Calculated properties

Crystal & Symmetry & Case & Method & Surface EA [eV] \\
\hline
triclinic C₂₂H₁₈CuN₁₀O₁₄S₄ & #2 & (001) face, top layer H (out of COH), then half a plane of C, H (out of NH), NH, half a plane of C, N (out of ON), H, H (out of OH) and H, from the bulk band edges & HSE06 & 4.16 \\
BaYAgSe2S & Cmcm & (130) surface, ending in Ag over BaS, from the bulk band edges & r2SCAN+rVV10 & 2.81 \\
Cd2SeS & I-42d & (001) surface, ending in half a plane of Cd over SeS, from the bulk band edges & r2SCAN+rVV10 & 4.51 \\
monoclinic AuNbS₃ & #11 & 2D sheet, 1 layer & r2SCAN+rVV10 & 5.38 \\